1. film of TbTe(100) on NbGe2(0001): r2SCAN+rVV10 ideal work of separation (W_sep) 1.85 J m⁻², shortest film–substrate distance 2.67 Å, contact potential difference Φ(TbTe) − Φ(NbGe2) -0.79 eV
2. film of Re(0001) on Ba3As2O8(0001): r2SCAN+rVV10 (remark: this method failed a lab check: work of separation) ideal work of separation (W_sep) 0.908 J m⁻²
3. P42/n Ag4SiO4(110) on P212121 ZnO2H2(001): r2SCAN+rVV10 ideal work of separation (W_sep) 1.06 J m⁻², shortest film–substrate distance 2.00 Å, interface dipole -1.10 eV
4. Pm-3m Mg3NF3(100) on P63/mmc MoTe2(0001): r2SCAN+rVV10 ideal work of separation (W_sep) 0.414 J m⁻², shortest film–substrate distance 3.25 Å, interface dipole -0.222 eV
5. Cc Cu2SnS3(010) on Fm-3m HgF2(110): r2SCAN+rVV10 ideal work of separation (W_sep) 1.57 J m⁻², shortest film–substrate distance 2.00 Å
6. film of K2HgO2(101) on CaMg2Bi2(10-11): r2SCAN+rVV10 ideal work of separation (W_sep) 0.83 J m⁻², shortest film–substrate distance 1.97 Å
7. Pbcn AlTaO4(010) on F-43m InAs(110): r2SCAN+rVV10 ideal work of separation (W_sep) 0.394 J m⁻², shortest film–substrate distance 2.41 Å, interface dipole 0.114 eV
8. F-43m InP(110) on P-43m Cu3VS4(110): r2SCAN+rVV10 ideal work of separation (W_sep) 0.83 J m⁻², shortest film–substrate distance 2.19 Å, interface dipole -0.62 eV
9. film of Sb2Te3(0001) on ThO2(111): r2SCAN+rVV10 ideal work of separation (W_sep) 0.328 J m⁻², shortest film–substrate distance 3.08 Å, interface dipole 0.101 eV
10. film of La2SiO5(10-1) on Sr3GeO(100): r2SCAN+rVV10 ideal work of separation (W_sep) 0.898 J m⁻², shortest film–substrate distance 2.46 Å, interface dipole 0.152 eV
11. film of Li(100) on TbZn(100), lattice match 3: r2SCAN+rVV10 ideal work of separation (W_sep) 1.93 J m⁻², shortest film–substrate distance 2.84 Å, contact potential difference Φ(Li) − Φ(TbZn) -1.33 eV
12. film of AgAuF4(100) on hexagonal GaN(11-20): r2SCAN+rVV10 ideal work of separation (W_sep) 2.33 J m⁻², shortest film–substrate distance 1.82 Å, interface dipole 1.58 eV
13. Fm-3m Ag(111) on R-3c TeO3(0001): r2SCAN+rVV10 (remark: this method failed a lab check: work of separation) ideal work of separation (W_sep) 2.31 J m⁻²
14. film of SiO2(101) [P41212] on AlAsO4(0001): r2SCAN+rVV10 ideal work of separation (W_sep) 2.53 J m⁻², shortest film–substrate distance 1.67 Å, interface dipole 2.61 eV
15. film of CaWO4(001) on triclinic HfZrO4(001) [baddeleyite (001)]: r2SCAN+rVV10 ideal work of separation (W_sep) 2.20 J m⁻², shortest film–substrate distance 2.21 Å, interface dipole -0.240 eV
16. Pnma SrHfO3(101) on P42/nmc HfO2(001): r2SCAN+rVV10 ideal work of separation (W_sep) 1.81 J m⁻², shortest film–substrate distance 2.00 Å, interface dipole -0.766 eV